* Ca2Pd3GaSi4 (space group P-4m2, no. 115): r2SCAN shortest Pd–Si bond length 2.41 angstrom, shortest Ga–Si bond length 2.53 angstrom, shortest Ca–Si bond length 3.13 angstrom
* Y2TiRh4As3 (space group P-4m2): r2SCAN mean atoms-in-molecules (AIM) basin volume for Y 15.1 Å^3, mean atoms-in-molecules (AIM) basin volume for Ti 10.8 Å^3, mean atoms-in-molecules (AIM) basin volume for Rh 19.6 Å^3, mean atoms-in-molecules (AIM) basin volume for As 18.5 Å^3
* Zr5Pb3Sb (space group P63/mcm): r2SCAN shortest Zr–Sb bond length 2.90 angstrom, shortest Zr–Pb bond length 2.98 angstrom, Zr–Zr nearest-neighbor distance 3.03 angstrom
* ordered AlSb0.5As0.5 (space group P-6m2, no. 187), (1+1) SL: PET-OMAD-S (machine-learned potential) arithmetic mean of the Voigt and Reuss shear moduli 21.22 GPa, E_Hill 58.01 GPa, maximum phonon frequency at Γ (simulation cell) 309.5 1/cm, VRH Poisson's ratio 0.367, longitudinal wave speed cL in a polycrystal 4.459 km/s, aggregate shear-wave velocity VS 2.043 km/s
* ZnIn2TeSe3 (space group P1), at 300 K: r²SCAN+rVV10 cutoff frequency for 50% of the phonon heat transport 32 1/cm, cutoff frequency for 90% of the phonon heat transport 61 1/cm
* titanite-type CaGe2O5 (space group C2/c, no. 15), chlorine dopant on an oxygen site (Cl_O), Wyckoff position 8f (0.19, 0.44, 0.93): r²SCAN with HSE06 band edges (remark: further charges may be stable) trap level Et − Ev (+1/-1) 3.96 eV, trap depth Ec − Et (+1/-1) 0.66 eV
* IrGa (space group P213, no. 198): r2SCAN real part of the dielectric function at 633 nm 4.1, optical dielectric constant (imaginary part, 633 nm) 21
* Eu2MgReO6 (space group P21/c, no. 14): HSE06 computed electronic band gap 0.1 eV
* InSb(P2O7)2 (space group Pna21, no. 33): r2SCAN maximum longitudinal piezoelectric stress coefficient 0.08 C m⁻², effective d33 along the optimum direction 0.5 pC/N, maximum shear piezoelectric response d_shear 0.5 pC/N, magnitude of the hydrostatic piezoelectric strain constant 0.8 pC/N, longitudinal piezoelectric g constant maximised over direction 9.4 mV m/N, square of the maximum thickness-mode electromechanical coupling factor 0.1 %
* CoIr2S5 (space group P63/mmc, no. 194): r²SCAN+rVV10 (remark: the magnetic order is undecided) maximum local magnetic moment 0.81 Bohr magnetons, saturation magnetization 0.11 T, absolute value of the spin polarization at EF 7 %, magnetic energy difference ΔE = E_other − EFM (lowest-energy other order) 2 meV per magnetic atom
* YPt2B (space group P6222): r²SCAN + SOC (remark: The undoped crystal's own electrons and holes change the coefficient by 10 μV/K or more up to 10²¹ per cm³ at 300 K, up to 10²¹ at 600 K and up to 10²¹ at 900 K, and the second set's often at heavier doping and lower temperature too. Those values, of which some even have their sign reversed, hang on the overlap, and on giving electrons and holes the same relaxation time. r2SCAN can close a real gap. HSE06 gives these bands no gap) intrinsic Seebeck coefficient at 300 K -9 μV K⁻¹, intrinsic Seebeck coefficient at 600 K -18 μV K⁻¹, intrinsic Seebeck coefficient at 900 K -30 μV K⁻¹
* YScInN3 (space group P3m1, no. 156), -0.75% (10-10) biaxial strain: PBEsol strain energy 1.788 meV per atom, mean in-plane stress (negative in compression) -2.934 GPa
* NbCoP (space group P21/m, no. 11): r2SCAN highest spin moment in any atom-centred sphere 0.55 Bohr magnetons
* As2TeSe2 (space group R3m, no. 160), electron carriers: r²SCAN + SOC (remark: The undoped crystal's own electrons and holes change the coefficient by 10 μV/K or more up to 10¹⁸ per cm³ at 600 K and up to 10¹⁹ at 900 K, and the second set's often at heavier doping and lower temperature too. Those values hang on the gap, and on giving electrons and holes the same relaxation time. r2SCAN usually makes a gap too narrow. HSE06 gives these bands a gap of 0.69 eV) peak thermoelectric power factor per relaxation time at 300 K for a thermopower magnitude of 100 μV/K or more 10 ×10¹⁰ W/(m K² s), peak thermoelectric power factor per relaxation time at 600 K for a thermopower magnitude of 100 μV/K or more 43 ×10¹⁰ W/(m K² s)
* AgMn2S4 (space group P2/m, no. 10): HSE06 computed single-spin-channel band gap 2.13 eV
* SrY2PtO5 (space group P4/mbm, no. 127): r2SCAN B0 147 GPa
* HfZr3CN3 (space group Pm-3m, no. 221): r2SCAN shear modulus 175 GPa, modulus of elasticity in tension 429 GPa, Poisson coefficient 0.23, density 8.62 g/cc, bulk modulus of elasticity 261 GPa, AU 0.15
* stannite Cu2CdSnS4 (space group I-42m), N on S's site, in the growth that favours it most: r²SCAN with HSE06 band edges formation energy (charge +1, Fermi level at VBM) 3.82 eV, formation energy (charge 0, Fermi level at VBM) 3.31 eV, formation energy (charge -1, Fermi level at VBM) 3.41 eV
* ThCo2GeC (space group Cmcm, no. 63): r2SCAN electric field gradient Vzz at Th -21.5 ×10²¹ V/m², asymmetry parameter η of the Th EFG tensor 0.50, magnitude of e²qQ/h at the Th site 1620 MHz, highest pure quadrupole resonance frequency of thorium 465 MHz, electric field gradient Vzz at Co 2.46 ×10²¹ V/m², asymmetry parameter η of the Co EFG tensor 0.34
* ordered Sr0.5Ca0.5P2 (space group C2, no. 5): HISS+SOC atomic volume 23 Å^3/atom
* Nb5W4Al (space group P4/mmm, no. 123): r2SCAN atomic volume 17 Å^3/atom
* ordered In0.125Ga0.875As (space group F-43m, no. 216), (110) surface plane, terminated by Ga4As4 over InGa3As4, from the bulk band edges: HSE06 surface electron affinity χ 4.2 eV
* TiRhIn (space group P4/mmm, no. 123): r2SCAN shear modulus 67.0 GPa, modulus of elasticity in tension 173 GPa, Poisson coefficient 0.29, density 8.67 g/cc, bulk modulus of elasticity 139 GPa, AU 0.45
* CuSbS3 (space group P21/c, no. 14): r²SCAN+rVV10 enthalpy of formation -0.1 eV/atom
* rubidium hydrogen selenate (space group P212121, no. 19): r2SCAN electric field gradient Vzz at Rb 2.41 ×10²¹ V/m², asymmetry parameter η of the Rb EFG tensor 0.82, magnitude of e²qQ/h at the Rb site 7.79 MHz, highest pure quadrupole resonance frequency of rubidium 4.32 MHz, electric field gradient Vzz at H 2.28 ×10²¹ V/m², asymmetry parameter η of the H EFG tensor 0.16
* LiNbO3-type lithium tantalate, titanium dopant on a lithium site (Ti_Li): r²SCAN with HSE06 band edges E_ZPL (hole capture, initial charge +2) 3.91 eV, relaxation energy E_rel (hole capture, initial charge +2) 1.10 eV, mean phonon energy Eph for capture of a hole by the +2 charge state 75 meV, lower limit of the Huang-Rhys parameter for hole capture at q = +2 14.6, classical nonradiative hole-trapping barrier (defect charge +2 before capture) 1.81 eV, luminescence peak if a centre of charge +2 captures a hole radiatively 2.82 eV
* Cs4Hg3Cl10 (space group I4/mmm, no. 139): r²SCAN+rVV10 CBM effective mass 0.37 m_e
* Si-C glass (9 at.% C, balance Si, 2.411 g/cm3): r²SCAN+rVV10 (remark: a learned potential made the glass; this method failed its lab check; its conductivities tend to be low) AF thermal conductivity at 300 K 0.740 W/mK, thermal diffusivity (300 K) 0.421 mm²/s
* C11H15ClN4O2 (space group P-1): r²SCAN+rVV10 enthalpy of formation -0.1 eV/atom
* Cs2AsCl5 (space group I4mm, no. 107): vdW-DF-cx orientationally averaged effective hole mass (harmonic average) 2.367 m_e
* I-42d MgGeAs2(110)/I-42d AgAlSe2(110) heterostructure: r²SCAN+rVV10 (remark: not checked against measurements) valence band step from AgAlSe2 to MgGeAs2 0.58 eV, conduction band step from AgAlSe2 to MgGeAs2 0.02 eV
* amorphous Al61P25Si14 oxide: r2SCAN (remark: a learned potential made the glass) total dielectric constant (electronic + ionic) 5.653